Computed values

Calculations on C14H12O8S4 in P-1 with r²SCAN+rVV10 yield a unit cell volume of 412.7 Å³, a number of formula units Z of 1 and a volume per atom of 10.86 Å³.